First-principles data

Crystal  Space group  Case  Theory  300 K lattice-scattering resistivity in the basal plane [μΩ·cm]  e-ph resistivity at room temperature (I ∥ c) [μΩ·cm]  EPC constant λ  Conduction-electron mean free path at room temperature [nm]
ScPdGe  P-62m  -  PBEsol  64.39  29.84  0.560  3.423
W5Cu  P4/mmm  on the lattice of Nb5Cu  PBEsol  44.35  36.02  0.586  4.425